First-principles data

We ran r²SCAN + spin-orbit coupling on holes in GeH2O4Sr (I-42d) (remark: The holes are so heavy that they may hop rather than move in bands, which the calculation assumes) and found that its max. power factor/τ (T = 300 K) is 15 ×10¹⁰ W/(m K² s), its max. power factor/τ (T = 600 K) is 14 ×10¹⁰ W/(m K² s) and its max. power factor/τ (T = 900 K) is 12 ×10¹⁰ W/(m K² s).

We ran HSE06 + spin-orbit coupling on holes in La2O4Pt (Cmce) and found that its max. power factor/τ (T = 300 K) is 20 ×10¹⁰ W/(m K² s), its max. power factor/τ (T = 600 K) is 45 ×10¹⁰ W/(m K² s) and its max. power factor/τ (T = 900 K) is 57 ×10¹⁰ W/(m K² s).

We ran HSE06 + spin-orbit coupling on holes in AgHg2InTe4 (I-42m) and found that its max. power factor/τ (T = 300 K) is 4.8 ×10¹⁰ W/(m K² s), its max. power factor/τ (T = 600 K) is 14 ×10¹⁰ W/(m K² s) and its max. power factor/τ (T = 900 K) is 27 ×10¹⁰ W/(m K² s).

When electrons in α-niobium dioxide (I4_1/a) is calculated with r²SCAN + spin-orbit coupling (remark: The undoped crystal's own electrons and holes change the coefficient by 10 μV/K or more up to 10¹⁹ per cm³ at 600 K and up to 10²⁰ at 900 K, and the second set's often at heavier doping and lower temperature too. Those values hang on the gap, and on giving electrons and holes the same relaxation time. r2SCAN usually makes a gap too narrow. HSE06 gives these bands a gap of 1.49 eV), the max. power factor/τ (T = 300 K) is 17 ×10¹⁰ W/(m K² s), the max. power factor/τ (T = 600 K) is 28 ×10¹⁰ W/(m K² s) and the max. power factor/τ (T = 900 K) is 31 ×10¹⁰ W/(m K² s).

When electrons in K3YF6 (P21/c) is calculated with r²SCAN + spin-orbit coupling, the max. power factor/τ (T = 600 K) is 8.9 ×10¹⁰ W/(m K² s) and the max. power factor/τ (T = 900 K) is 16 ×10¹⁰ W/(m K² s).

When holes in Bi2MgTe4 (R-3m) is calculated with r²SCAN + spin-orbit coupling (remark: The undoped crystal's own electrons and holes change the coefficient by 10 μV/K or more up to 10¹⁸ per cm³ at 300 K, up to 10¹⁹ at 600 K and up to 10²⁰ at 900 K, and the second set's often at heavier doping and lower temperature too. Those values, of which some even have their sign reversed, hang on the gap, and on giving electrons and holes the same relaxation time. r2SCAN usually makes a gap too narrow. HSE06 gives these bands a gap of 0.16 eV), the maximum power factor divided by relaxation time at 300 K with a Seebeck coefficient magnitude of at least 100 μV/K is 2.7 ×10¹⁰ W/(m K² s).

When electrons in F4Sr (C2/m) is calculated with HSE06 + spin-orbit coupling (remark: The electrons are so heavy that they may hop rather than move in bands, which the calculation assumes), the max. power factor/τ (T = 300 K) is 24 ×10¹⁰ W/(m K² s), the max. power factor/τ (T = 600 K) is 18 ×10¹⁰ W/(m K² s) and the max. power factor/τ (T = 900 K) is 13 ×10¹⁰ W/(m K² s).

We ran r²SCAN + spin-orbit coupling on electrons in BiOS (I4/mmm) (remark: The undoped crystal's own electrons and holes change the coefficient by 10 μV/K or more up to 10¹⁸ per cm³ at 600 K and up to 10¹⁹ at 900 K, and the second set's often at heavier doping and lower temperature too. Those values hang on the gap, and on giving electrons and holes the same relaxation time. r2SCAN usually makes a gap too narrow. HSE06 gives these bands a gap of 0.92 eV) and found that its maximum power factor divided by relaxation time at 900 K with a Seebeck coefficient magnitude of at least 100 μV/K is 16 ×10¹⁰ W/(m K² s).

When electrons in orthorhombic potassium niobium oxide is calculated with HSE06 + spin-orbit coupling, the maximum power factor divided by relaxation time at 300 K with a Seebeck coefficient magnitude of at least 100 μV/K is 3.6 ×10¹⁰ W/(m K² s).

When holes in barium orthoarsenate (Ba3(AsO4)2) (R-3m) is calculated with HSE06 + spin-orbit coupling, the max. power factor/τ (T = 300 K) is 12 ×10¹⁰ W/(m K² s), the max. power factor/τ (T = 600 K) is 16 ×10¹⁰ W/(m K² s) and the max. power factor/τ (T = 900 K) is 16 ×10¹⁰ W/(m K² s).

We ran r²SCAN + spin-orbit coupling on electrons in RuB2-type osmium diboride (remark: The undoped crystal's own electrons and holes change the coefficient by 10 μV/K or more up to 10²¹ per cm³ at 300 K, up to 10²¹ at 600 K and up to 10²¹ at 900 K, and the second set's often at heavier doping and lower temperature too. Those values hang on the overlap, and on giving electrons and holes the same relaxation time. r2SCAN can close a real gap. HSE06 gives these bands no gap) and found that its max. power factor/τ (T = 300 K) is 0.28 ×10¹⁰ W/(m K² s), its max. power factor/τ (T = 600 K) is 1.0 ×10¹⁰ W/(m K² s) and its max. power factor/τ (T = 900 K) is 1.9 ×10¹⁰ W/(m K² s).

When holes in SeO2 (P212121) is calculated with HSE06 + spin-orbit coupling (remark: The holes are so heavy that they may hop rather than move in bands, which the calculation assumes), the max. power factor/τ (T = 300 K) is 21 ×10¹⁰ W/(m K² s), the max. power factor/τ (T = 600 K) is 35 ×10¹⁰ W/(m K² s) and the max. power factor/τ (T = 900 K) is 37 ×10¹⁰ W/(m K² s).

We ran r²SCAN + spin-orbit coupling on holes in In3S6Sc (R3) and found that its max. power factor/τ (T = 300 K) is 17 ×10¹⁰ W/(m K² s), its max. power factor/τ (T = 600 K) is 39 ×10¹⁰ W/(m K² s) and its max. power factor/τ (T = 900 K) is 49 ×10¹⁰ W/(m K² s).

We ran r²SCAN + spin-orbit coupling on electrons in CdHgTe2 (P-4m2) (remark: The undoped crystal's own electrons and holes change the coefficient by 10 μV/K or more up to 10¹⁸ per cm³ at 600 K and up to 10¹⁹ at 900 K, and the second set's often at heavier doping and lower temperature too. Those values hang on the gap, and on giving electrons and holes the same relaxation time. r2SCAN usually makes a gap too narrow. HSE06 gives these bands a gap of 0.45 eV) and found that its maximum power factor divided by relaxation time at 300 K with a Seebeck coefficient magnitude of at least 100 μV/K is 0.43 ×10¹⁰ W/(m K² s), its maximum power factor divided by relaxation time at 600 K with a Seebeck coefficient magnitude of at least 100 μV/K is 1.5 ×10¹⁰ W/(m K² s) and its maximum power factor divided by relaxation time at 900 K with a Seebeck coefficient magnitude of at least 100 μV/K is 3.5 ×10¹⁰ W/(m K² s).

We ran HSE06 + spin-orbit coupling on electrons in Ca5Si3 (I4/mcm) and found that its max. power factor/τ (T = 300 K) is 2.1 ×10¹⁰ W/(m K² s), its max. power factor/τ (T = 600 K) is 7.7 ×10¹⁰ W/(m K² s) and its max. power factor/τ (T = 900 K) is 14 ×10¹⁰ W/(m K² s).

We ran r²SCAN + spin-orbit coupling on electrons in ZnGaAlTe3Se (P1) and found that its max. power factor/τ (T = 300 K) is 5.3 ×10¹⁰ W/(m K² s), its max. power factor/τ (T = 600 K) is 19 ×10¹⁰ W/(m K² s) and its max. power factor/τ (T = 900 K) is 36 ×10¹⁰ W/(m K² s).